First-principles data

crystal	space group	system	method	remark	result
CuMnTeO6	P42nm, tetragonal	temperature: 600 K	r²SCAN+U	-	lattice thermal conductivity κ_L of an individual 100 nm crystallite along the a axis 3.8 W/(m K); lattice thermal conductivity κ_L of an individual 100 nm crystallite along the b axis 3.8 W/(m K); phonon thermal conductivity in the c direction inside one 100 nm grain 4.4 W/(m K)
Mn2FeS3	I-4m2, tetragonal	(112)-oriented surface	r2SCAN	may be polar	specific surface energy 0.9 J/m²
NbCr3Al2C2	P3m1	-	r²SCAN+rVV10	doubtful: the average over energy may be far from the value at the Fermi level itself, and can even change the other way	DOS within ~0.2 eV of E_F 0.643 states/eV per atom
CaZn11Ga	C2/m, monoclinic	-	r2SCAN	-	interband imaginary permittivity ε″ at 3 eV 13; interband imaginary permittivity ε″ at 5 eV 3.3
Cr2Mn	I4/mmm, tetragonal	-	r2SCAN	-	theoretical E_gap 0.0 eV
Ca2Al2S5	Ima2, orthorhombic	-	HSE06	-	theoretical E_gap 2.2 eV
Ca3TeSe2	P-3m1, trigonal	-	r²SCAN+rVV10	-	E_hull 18 meV atom⁻¹; cohesive energy E_c 4.61 eV/atom; mass density 4.05 g/cm³; formation energy E_f calculated with spin–orbit coupling (SOC) -2.178 eV/atom
largely disordered BaW/amorphous ZrO2 gate stack, with 4.5 O/nm² at the interface	-	-	r2SCAN	a learned potential made the glass; this method failed its lab check	effective workfunction Φ_eff 3.292 eV
GdIr3B2	P6/mmm, hexagonal	-	r2SCAN	-	Gd 5d PDOS at E_F (states/eV/Gd atom) 0.21; Gd 4f PDOS at E_F (states/eV/Gd atom) 0.018; Ir 5d PDOS at E_F (states/eV/Ir atom) 0.14; B 2p PDOS at E_F (states/eV/B atom) 0.052
NaMgSb	P4/nmm, tetragonal	-	r²SCAN+rVV10	-	hole effective mass in the ab plane 0.35 m₀; hole effective mass along the c axis 1.7 m₀
CePdIn2	Cmcm, orthorhombic	-	r2SCAN	-	mass density 8.48 g/cm³
Y2TeSe2	Immm, orthorhombic	-	HSE06	-	theoretical E_gap 2.1 eV
Sc2RuIn2	I4/mmm, tetragonal	-	r2SCAN	-	interband imaginary permittivity ε″ at 0.5 eV 46; interband imaginary permittivity ε″ at 0.75 eV 43; interband imaginary permittivity ε″ at 1 eV 35; interband imaginary permittivity ε″ at 1.25 eV 40; interband imaginary permittivity ε″ at 1.5 eV 48; interband imaginary permittivity ε″ at 2 eV 31
BiSc3S6	P21/m, monoclinic	-	r²SCAN's bands fitted to HSE06's (with spin-orbit coupling)	-	input bandgap (HSE06+SOC) 2.00 eV
Ti6RuSi2	P-62m, hexagonal	-	r2SCAN	-	theoretical E_gap 0.0 eV
wurtz-stannite MgCu2SiSe4	-	[010], [100] shear strain component = +2.25%	optB88-vdW	-	total energy per atom referenced to zero strain 0.702 meV atom⁻¹; tangential stress 0.423 GPa